PET-OMat-S (machine-learned potential) gives monoclinic TiAg2In (#10) a min. optical phonon freq. at Γ (imag. as negative) of -32.92 cm⁻¹.
PBEsol predicts that orthorhombic WPd2 (#71) has a min. optical phonon freq. at Γ (imag. as negative) of 121.7 cm⁻¹.
PBEsol predicts that Ta2PtGa3 (R-3m) has a min. optical phonon freq. at Γ (imag. as negative) of 22.76 cm⁻¹.
PBEsol predicts that tetragonal VFe2Rh (#139) (remark: doubtful) has a min. optical phonon freq. at Γ (imag. as negative) of 167.7 cm⁻¹.
PBEsol gives VGe2 (I4/mmm) (+3.6% shear strain between [001] and [110]) a min. optical phonon freq. at Γ (imag. as negative) of 172.3 cm⁻¹.
vdW-DF gives Sr2AgMg (Amm2) a min. optical phonon freq. at Γ (imag. as negative) of 67.08 cm⁻¹.
SevenNet-l3i5 (machine-learned potential) predicts that tetragonal ZrWCoSi2 (#119) (-3% biaxial strain parallel to (110)) has a min. optical phonon freq. at Γ (imag. as negative) of 89.92 cm⁻¹.
r2SCAN gives tetragonal Cr4Ru (#87) a min. optical phonon freq. at Γ (imag. as negative) of 174.7 cm⁻¹.